| compound | symmetry | case | theory | remark | result |
|---|---|---|---|---|---|
| wurtzite aluminium nitride | #186 | defect pair of substitutional Zn on the Al site and substitutional O on the N site (Zn$_\text{Al}$–O$_\text{N}$) | HSE06 | - | pair binding energy (isolated defects minus complex) for O$_\text{N}^{+}$ + Zn$_\text{Al}^{0}$ → (O$_\text{N}$–Zn$_\text{Al}$)$^{+}$ 0.39 eV; pair binding energy (isolated defects minus complex) for O$_\text{N}^{+}$ + Zn$_\text{Al}^{-}$ → (O$_\text{N}$–Zn$_\text{Al}$)$^{0}$ 1.09 eV |
| K2PtCl6-type RhCs$_2$Cl$_6$ | - | - | r2SCAN+rVV10 | - | enthalpy of formation -1.6 eV per atom |
| fluorine interstitial defect at the interface formed by Si$_{0.75}$Ge$_{0.25}$ on the (110) face of silicon | - | 2D concentration of 0.6×10¹⁴ atoms per cm² | r2SCAN | the alloy is an ordered stand-in | segregation energy from bulk Si -0.07 eV; interface segregation energy with respect to a bulk-like site in Si$_{0.75}$Ge$_{0.25}$ 0.01 eV |
| La6Mg23Sb | Fm-3m | Sb 3d core level, reference: antimony, in space group 166 | r2SCAN | - | core-level binding energy referenced to the Fermi level 527.08 eV; core-level shift -1.12 eV; initial-state component of the XPS chemical shift -1.29 eV; final-state contribution to the core-level shift 0.17 eV |
| Pd$_2$CoLa$_8$ | #12 | - | r2SCAN | - | modulus of rigidity (G) 14.5 GPa; Young's modulus 37.3 GPa; transverse contraction ratio 0.29; ρ$_{calc}$ 6.53 g/cm^3; K 29.1 GPa; universal anisotropy factor A$_U$ 0.58 |
| GeSe1.875O0.125 | I-42d | random alloy | HSE06 | The cell didn't keep the structure that is given, since its atoms moved up to 0.9 Å from their sites, so its values are those of a distorted form | energy gap to the conduction band edge at the zone-boundary point k = (0.5, 0.5, 0) 2.77 eV |
| RbGeNbS$_5$ | #2 | - | r2SCAN+rVV10 | - | effective mass m$_n$* for electrons 4° away from the a axis 0.21 mₑ; conduction-band effective mass 17° off the ac-plane normal 1.4 mₑ |
| AlAg$_2$Mg$_3$ | #227 | - | r2SCAN | - | V/N 19 Å³/atom |
| amorphous Sn72Ga28 oxide | - | - | r2SCAN+rVV10 | a learned potential made the glass; this method failed its lab check; its conductivities tend to be low | Allen-Feldman thermal conductivity at 600 K 0.964 W/(m·K) |
| MoHf$_2$Ba$_3$O$_9$ | #12 | - | HSE06 | - | high-frequency dielectric constant 4.61; refractive index 2.15; Δn 0.026; reflectance R (hν < E$_g$) 0.133; electronic polarizability 27.9 Å³ per formula unit |
| InGeF$_7$ | #4 | - | r2SCAN | - | mean Bader charge on indium atoms 2.31 e; mean Bader charge on germanium atoms 2.84 e; mean Bader charge on fluorine atoms -0.73 e |
| C$_8$H$_8$Ag$_2$N$_6$O$_7$S | #9 | - | r2SCAN+rVV10 shifted to the HSE06 gap | - | refractive index extrapolated to infinite wavelength 1.85; high-frequency dielectric constant 3.44; optical constant n at 589 nm 1.93; long-wavelength refractive-index anisotropy 0.176; birefringence value (Δn) at λ = 589 nm 0.210; V-number 14 |
| BeMgTe$_2$ | #160 | - | r2SCAN+rVV10 | - | enthalpy of formation -0.7 eV per atom |
| Pt$_6$NiFe$_3$ | #11 | - | r2SCAN | - | m(Ni) 0.96 Bohr magnetons |
| Sn$_5$Pt$_2$ | #166 | - | r2SCAN | - | plasma frequency ω$_p$ 4.98 eV; r.m.s. Fermi speed 7.94 ×10⁵ m/s; interconnect figure of merit ρλ 16.4 ×10⁻¹⁶ Ω m²; min. plasma freq. 4.80 eV; maximum plasma frequency 5.32 eV; ρ × λ (best axis) 14.9 ×10⁻¹⁶ Ω m² |
| GaZnAg$_6$Ba$_2$ | #166 | - | r2SCAN | - | hyperbolic spectral bandwidth Δ(ħω) 0.00 eV; mean imaginary part of the interband dielectric function from 800 to 2500 nm 35 |